Simulation summary

* CaAl2P2 in P63/mmc: r2SCAN+rVV10 net magnetization 0.0 Bohr magnetons per atom
* Na4Al3Si3O12(O2) in C2: r²SCAN (remark: the magnetic order is undecided) net magnetization 0.0 Bohr magnetons per atom